Computed values

With DFT-r2SCAN, we obtain for TiCoP [Pnma] an electrons per atom (filled shells, Ti 3d) of 3.1, a band centre from the Fermi level (filled shells, Ti 3d) of -2.51 eV, an electrons per atom (filled shells, Co 3d) of 8.0, a band centre from the Fermi level (filled shells, Co 3d) of -2.23 eV, an electrons per atom (filled shells, P 3p) of 3.8 and a band centre from the Fermi level (filled shells, P 3p) of -5.27 eV.

Calculations on a substitutional N impurity at the O site (NO) in monoclinic AlNbO$_{4}$ [C2/m] (Wyck. 4i, x/a = 0.27, y/b = 0, z/c = 0.17) with r2SCAN with HSE06 band edges yield a zero phonon line (electron capture at charge 0) of 3.07 eV, a relaxation energy (electron capture at charge 0) of 1.27 eV, a mean phonon energy (electron capture at charge 0) of 69 meV, a lower bound on the Huang Rhys factor (electron capture at charge 0) of 18.5 and an emission peak if radiative (electron capture at charge 0) of 1.79 eV.

Calculations on HfVPt6 [P4/mmm] with DFT-r2SCAN yield a quadrupole coupling size (V) of 0.886 MHz and a highest NQR line (V) of 0.190 MHz.

With DFT-r2SCAN, we obtain for Cu$_{2}$Nb$_{7}$TcO$_{20}$F [Cm] a shear modulus of 76 GPa and a Young's modulus of 203 GPa.

With DFT-r2SCAN, we obtain for SrV$_{3}$O$_{9}$ [C222$_{1}$] an elastic constant (C11) of 85.1 GPa, an elastic constant (C12) of 28.6 GPa, an elastic constant (C13) of 10.0 GPa, an elastic constant (C22) of 49.8 GPa, an elastic constant (C23) of 6.4 GPa and an elastic constant (C33) of 48.9 GPa.

With r2SCAN+rVV10 and r2SCAN, we obtain for BaCaMgSbAs [Cmc2$_{1}$] a strongest infrared line of 163 cm-1, a strongest infrared line's intensity of 399 km/mol, a total infrared intensity of 1454 km/mol and a highest polar longitudinal frequency of 296 cm-1.

Calculations on electrons in AgZnInF6 [P-31c] with r2SCAN + spin-orbit coupling yield a highest power factor over relaxation time (300 K) of 2.9 ×10¹⁰ W/(m K² s), a highest power factor over relaxation time (600 K) of 8.6 ×10¹⁰ W/(m K² s) and a highest power factor over relaxation time (900 K) of 16 ×10¹⁰ W/(m K² s).

Calculations on NaSr2LaSe4 [P2/m] (on the lattice of NaSr2LaS4) with DFT-HSE06 yield a lowest optical phonon at the zone centre (negative if imaginary) of 59.89 cm⁻¹.